Computed values

crystal	symmetry	theory	cohesive energy by the RPA [eV per atom]
MnSrF6	R-3, rhombohedral	the RPA on formation and cohesion (on r²SCAN's orbitals)	4.16
MnB4	Pnnm, orthorhombic	the RPA on formation and cohesion (on r²SCAN's orbitals)	5.18